* Sr2IrTaO6 (C2/m, no. 12): DFT-r2SCAN nearest neighbours (Ta–O) 1.97 Å, nearest neighbours (Ir–O) 2.04 Å, nearest neighbours (Sr–O) 2.54 Å
* trirutile-type Li2MoF6: r²SCAN+U nearest neighbours (Mo–F) 1.95 Å, nearest neighbours (Li–F) 2.00 Å
* RbWO2F3 (Imma, no. 74): DFT-r2SCAN nearest neighbours (W–O) 1.72 Å, nearest neighbours (W–F) 1.91 Å, nearest neighbours (Rb–O) 2.84 Å
* K3CoCl5 (I4/mcm, no. 140): r²SCAN+U+rVV10 nearest neighbours (Co–Cl) 2.26 Å, nearest neighbours (K–Cl) 3.06 Å
* Zr13Zn2 (P-1): DFT-r2SCAN nearest neighbours (Zr–Zn) 2.76 Å, nearest neighbours (Zr–Zr) 2.87 Å
* C11H12O5 (P-1): r²SCAN+rVV10 nearest neighbours (C–H) 1.09 Å, nearest neighbours (C–O) 1.20 Å, nearest neighbours (C–C) 1.50 Å
* wolframite-type NiMoO4: r²SCAN+U nearest neighbours (Mo–O) 1.79 Å, nearest neighbours (Ni–O) 2.04 Å
* LaAuOSe (Cmme, no. 67): DFT-r2SCAN nearest neighbours (La–O) 2.40 Å, nearest neighbours (Au–Se) 2.49 Å
* Zr2PtN (Cmcm, no. 63): DFT-r2SCAN nearest neighbours (Zr–N) 2.24 Å, nearest neighbours (Zr–Pt) 2.76 Å
* NiGeO2 (P1, no. 1): r²SCAN+U nearest neighbours (Ge–O) 1.80 Å, nearest neighbours (Ni–O) 1.83 Å
* LaAu2GaAl (I-4m2, no. 119): DFT-r2SCAN nearest neighbours (Au–Al) 2.59 Å, nearest neighbours (Au–Ga) 2.59 Å, nearest neighbours (La–Au) 3.37 Å
* Y2Ru5InSi2 (P4/mbm, no. 127): DFT-r2SCAN nearest neighbours (Ru–Si) 2.36 Å, nearest neighbours (Ru–In) 2.80 Å, nearest neighbours (Y–Si) 2.85 Å